With HSE06+D3, we obtain for BiCo2GaO5 in #14 a magnetic moment per atom of 0.00 μB/atom.
Calculations on Bi5Fe2O12 in #12 with r²SCAN+U yield a magnetic moment per atom of 0.00 μB/atom.
With DFT (r2SCAN), we obtain for ZrCrPd14 in #123 a magnetic moment per atom of 0.00 μB/atom.
With r²SCAN+U, we obtain for CoIrO4 in Cmmm a magnetic moment per atom of 0.32 μB/atom.
With optB86b-vdW, we obtain for LaV2Al20 in #227 a magnetic moment per atom of 0.00 μB/atom.
Calculations on Fe2O(AsO4) in #14 with r²SCAN+U yield a magnetic moment per atom of 0.00 μB/atom.
Calculations on CoMnCr2Se6 in #146 with DFT (r2SCAN) yield a magnetic moment per atom of 1.00 μB/atom.
With DFT (r2SCAN), we obtain for Sc2VCo3 in #166 a magnetic moment per atom of 0.00 μB/atom.